The (321) surface of Ca7YPd8 in Pm-3m was studied in r2SCAN, where its surface energy per unit area equals 0.87 J m⁻².